[LDA] TaWMoC3 (R3): unit cell volume (hexagonal axes) = 188.2 Å³, number of formula units Z = 3